DFT results

When HfYbRbF₇ in Cmcm is calculated with DFT (r2SCAN), the volume of the conventional unit cell (40 atoms) is 664.8 Å³ and the volume per atom is 16.62 Å³. When MoTa in Cmmm is calculated with DFT-PBE, the unit-cell volume (4 atoms) is 67.60 Å³. When ordered AlP₀.₂As₀.₈ in R3m is calculated with PET-OMat-S (machine-learned potential), the unit cell volume (hexagonal axes) is 689.6 Å³ and the number of atoms in the cell is 30. We ran hybrid DFT (HSE06) on ordered In₀.₆Ga₀.₄As₀.₂Sb₀.₈ in R3m and found that its volume of the unit cell (hexagonal axes) is 938.2 Å³, its number of atoms in the cell is 30 and its volume per atom is 31.27 Å³. We ran PW91 on TiSnPb₂O₆ in Pmm2 and found that its volume of the conventional unit cell is 137.6 Å³ and its number of formula units Z is 1. We ran DFT (r2SCAN) on Rb2PaF7 in C2/c and found that its conventional cell volume (Z = 4) is 663.6 Å³ and its volume per atom is 16.59 Å³. We ran DFT (r2SCAN) on La8Bi2Sb3AsTe2 in P-1 and found that its volume of the conventional unit cell is 554.8 Å³, its number of atoms in the cell is 16 and its volume per atom is 34.67 Å³. When B2 silver fluoride is calculated with DFT-PBE, the unit cell volume (2 atoms) is 27.94 Å³ and the volume per atom is 13.97 Å³. When AgNiSb2 in P-3m1 is calculated with SevenNet-0 (machine-learned potential), the unit cell volume (Z = 1) is 84.77 Å³ and the volume per atom is 21.19 Å³. When alpha-tin monosulfide in Pnma is calculated with DFT (LDA), the unit cell volume is 184.4 Å³, the number of formula units Z is 4 and the volume per atom is 23.05 Å³. We ran PBE+D3(BJ) on ReSTe in P3m1 and found that its unit cell volume (12 atoms) is 241.3 Å³. When V₂Fe₃CoO₁₀ in P1 is calculated with r2SCAN+U, the volume of the unit cell (Z = 1) is 180.5 Å³. We ran PBEsol+D3 on C₃BrN in P2₁/m and found that its unit cell volume is 169.9 Å³ and its number of atoms in the cell is 10. When Pb₂FeTaO₆ (lead iron tantalate) in P4/mmm is calculated with SevenNet-0 (machine-learned potential) (remark: not the ground state), the unit cell volume is 132.3 Å³, the number of atoms in the cell is 10 and the volume per atom is 13.23 Å³. When NbCrSrBaO₆ in F-43m is calculated with LDA+U (remark: not the ground state), the cell volume (40 atoms) is 490.6 Å³. We ran PET-OMat-S (machine-learned potential) on Cu₁₂PtNi in P-1 and found that its unit-cell volume is 168.4 Å³, its number of formula units Z is 1 and its volume per atom is 12.03 Å³. When La2RhPdGe4 in Amm2 is calculated with DFT (r2SCAN), the unit cell volume (16 atoms) is 334.2 Å³ and the volume per atom is 20.89 Å³. We ran r2SCAN+U on Fe₆Co₂Sr₇BaO₂₄ in Amm2 and found that its cell volume V is 919.2 Å³ and its number of formula units Z is 2. We ran r2SCAN+rVV10 on ordered W₀.₅Mo₀.₅S₂ in R3m and found that its volume of the conventional unit cell (hexagonal axes, 18 atoms) is 325.4 Å³. When TiNb3C2N2 in P4/mmm is calculated with DFT (r2SCAN), the volume of the conventional unit cell is 85.72 Å³ and the number of atoms in the cell is 8. We ran DFT-PBEsol on AgPd₂Fe in P4/mmm and found that its cell volume V (Z = 1) is 57.50 Å³. We ran DFT (r2SCAN) on InMg₂ in P-1 and found that its unit cell volume (6 atoms) is 134.8 Å³. We ran PET-OMAD-S (machine-learned potential) on ZrTaVSi6 in P2 and found that its unit cell volume is 129.0 Å³ and its number of formula units Z is 1. We ran DFT (r2SCAN) on MgSe (magnesium selenide) in R3m and found that its volume of the unit cell (hexagonal axes) is 631.1 Å³ and its number of formula units Z is 12.